Compound  Symmetry  Theory  Result
CeFrTe$_{2}$  R$\bar{3}$m  r²SCAN+rVV10  field gradient Vzz (Fr) -23.8 ×10²¹ V/m²; field gradient's asymmetry (Fr) 0.00; field gradient Vzz (Te) 0.52 ×10²¹ V/m²; field gradient's asymmetry (Te) 0.06
BaP$_{2}$Sn  I$\bar{4}$2d  r²SCAN+rVV10  field gradient Vzz (Ba) 8.40 ×10²¹ V/m²; field gradient's asymmetry (Ba) 0.00; quadrupole coupling size (Ba) 48.0 MHz; highest NQR line (Ba) 24.0 MHz; field gradient Vzz (Sn) 10.2 ×10²¹ V/m²; field gradient's asymmetry (Sn) 0.00
Ba$_{2}$ClP  R$\bar{3}$m  r²SCAN+rVV10  field gradient Vzz (Ba) 5.13 ×10²¹ V/m²; field gradient's asymmetry (Ba) 0.00; quadrupole coupling size (Ba) 29.3 MHz; highest NQR line (Ba) 14.6 MHz; field gradient Vzz (P) 1.39 ×10²¹ V/m²; field gradient's asymmetry (P) 0.00
Ti2PtIn  P4/mmm  r²SCAN  field gradient Vzz (Ti) -2.33 ×10²¹ V/m²; field gradient's asymmetry (Ti) 0.46; quadrupole coupling size (Ti) 13.9 MHz; highest NQR line (Ti) 2.92 MHz; field gradient Vzz (In) -9.96 ×10²¹ V/m²; field gradient's asymmetry (In) 0.00
La3FeSiS7  P63  r²SCAN  field gradient Vzz (La) -10.1 ×10²¹ V/m²; field gradient's asymmetry (La) 0.88; quadrupole coupling size (La) 50.3 MHz; highest NQR line (La) 9.88 MHz; field gradient Vzz (Fe) 7.07 ×10²¹ V/m²; field gradient's asymmetry (Fe) 0.00
Cu3As  Pmmn  r²SCAN  field gradient Vzz (As) 2.33 ×10²¹ V/m²; field gradient's asymmetry (As) 0.75; quadrupole coupling size (As) 17.5 MHz; highest NQR line (As) 9.55 MHz
Cl$_{6}$Cs$_{2}$GdNa  Fm$\bar{3}$m  r²SCAN+rVV10  field gradient Vzz (Cs) 0.00 ×10²¹ V/m²; field gradient Vzz (Na) 0.00 ×10²¹ V/m²; field gradient Vzz (Gd) 0.00 ×10²¹ V/m²; field gradient Vzz (Cl) 2.73 ×10²¹ V/m²; field gradient's asymmetry (Cl) 0.00; quadrupole coupling size (Cl) 5.39 MHz
Bi$_{2}$InLiRb$_{2}$  Ibam  r²SCAN+rVV10  field gradient Vzz (Bi) -52.2 ×10²¹ V/m²; field gradient's asymmetry (Bi) 0.23; quadrupole coupling size (Bi) 533 MHz; highest NQR line (Bi) 88.4 MHz
Mg$_{8}$ScY$_{2}$  C2/m  r²SCAN  field gradient Vzz (Y) 2.48 ×10²¹ V/m²; field gradient's asymmetry (Y) 0.16; field gradient Vzz (Sc) 0.85 ×10²¹ V/m²; field gradient's asymmetry (Sc) 0.72; quadrupole coupling size (Sc) 4.51 MHz; highest NQR line (Sc) 0.913 MHz
Ca8N4S  F-43m  r²SCAN  field gradient Vzz (N) -0.92 ×10²¹ V/m²; field gradient's asymmetry (N) 0.00; quadrupole coupling size (N) 0.455 MHz; highest NQR line (N) 0.341 MHz; field gradient Vzz (S) 0.00 ×10²¹ V/m²
Ca$_{2}$Ge$_{4}$Pt$_{3}$  Cmce  r²SCAN  field gradient Vzz (Ca) -1.56 ×10²¹ V/m²; field gradient's asymmetry (Ca) 0.90; quadrupole coupling size (Ca) 1.53 MHz; highest NQR line (Ca) 0.300 MHz
BiMnO$_{6}$W  Cc  r²SCAN+U  field gradient Vzz (Bi) -16.0 ×10²¹ V/m²; field gradient's asymmetry (Bi) 0.34; quadrupole coupling size (Bi) 164 MHz; highest NQR line (Bi) 27.0 MHz; field gradient Vzz (Mn) -3.42 ×10²¹ V/m²; field gradient's asymmetry (Mn) 0.65
C$_{22}$H$_{18}$Cu$_{4}$I$_{4}$N$_{4}$S$_{2}$  P$\bar{1}$  r²SCAN+rVV10  field gradient Vzz (S) -18.3 ×10²¹ V/m²; field gradient's asymmetry (S) 0.90; quadrupole coupling size (S) 30.7 MHz; highest NQR line (S) 17.3 MHz
Rb6MgBr8  Fm-3m  r²SCAN+rVV10  field gradient Vzz (Rb) 3.45 ×10²¹ V/m²; field gradient's asymmetry (Rb) 0.62; quadrupole coupling size (Rb) 11.1 MHz; highest NQR line (Rb) 5.92 MHz; field gradient Vzz (Mg) 0.00 ×10²¹ V/m²
antiperovskite InLa$_{3}$N  -  r²SCAN+rVV10  field gradient Vzz (La) -25.3 ×10²¹ V/m²; field gradient's asymmetry (La) 0.00; quadrupole coupling size (La) 126 MHz; highest NQR line (La) 27.0 MHz; field gradient Vzz (In) 0.00 ×10²¹ V/m²; field gradient Vzz (N) 0.00 ×10²¹ V/m²
NpSi$_{2}$  I4$_{1}$/amd  r²SCAN  field gradient Vzz (Si) -2.51 ×10²¹ V/m²; field gradient's asymmetry (Si) 0.14